compound & space group & method & remark & result \\
\hline
AgBiTa$_2$O$_7$ & P4/mmm & MACE-MPA-0+D3(BJ) (machine-learned potential) & - & volume of the conventional unit cell 163.3 Å³; number of atoms in the cell 11 \\
WAlS$_4$ & Cmmm & r2SCAN meta-GGA & - & volume of the conventional unit cell 228.5 Å³; number of atoms in the cell 12 \\
NbRu$_2$Al & Fm$\bar{3}$m & rMS-RPBEl & - & volume of the conventional unit cell (16 atoms) 233.5 Å³ \\
ScZr$_3$Ni$_2$ & Fmm2 & r2SCAN meta-GGA & - & volume of the conventional unit cell 439.2 Å³; number of atoms in the cell 24 \\
MgAl2Se4 & P3m1 & HSEsol & - & volume of the conventional unit cell 324.2 Å³; number of atoms in the cell 14; volume per atom 23.16 Å³ \\
BeZn$_4$Te$_5$ & I$\bar{4}$m2 & SOGGA & - & volume of the conventional unit cell 528.3 Å³; number of atoms in the cell 20 \\
WSnC2 & P3m1 & DFT (PBE) & - & volume of the conventional unit cell (12 atoms) 177.9 Å³ \\
HfZn & P4/nmm & SevenNet-l3i5 (machine-learned potential) & doubtful: it relaxed to a cell whose proportions differ from the given one's by over 8% & volume of the conventional unit cell (4 atoms) 73.97 Å³ \\